Computed values

SevenNet-0 (machine-learned potential) predicts that A15 Ti₃Pt (at a pressure of 1.5 GPa) (remark: without LO-TO splitting) has a maximum zone-center phonon frequency (no LO-TO splitting) of 217 cm⁻¹.